Simulation summary

[r2SCAN meta-GGA] lanthanum copper oxyselenide (LaCuOSe) (P4/nmm): vibrational entropy (50 K) = 20.0 J/(mol K), vibrational entropy (100 K) = 53.6 J/(mol K), vibrational entropy (200 K) = 104.8 J/(mol K), vibrational entropy (298 K) = 140.0 J/(mol K), vibrational entropy (600 K) = 206.4 J/(mol K), vibrational entropy (1000 K) = 256.8 J/(mol K)
[r2SCAN meta-GGA] strontium sulfate (SrSO4) (P6_422): vibrational entropy (50 K) = 11.4 J/(mol K), vibrational entropy (100 K) = 38.4 J/(mol K), vibrational entropy (200 K) = 85.2 J/(mol K), vibrational entropy (298 K) = 121.8 J/(mol K), vibrational entropy (600 K) = 202.2 J/(mol K), vibrational entropy (1000 K) = 271.8 J/(mol K); vs experimental value: SrSO4 (Pnma): standard entropy 121.8 J/(mol K) (298 K)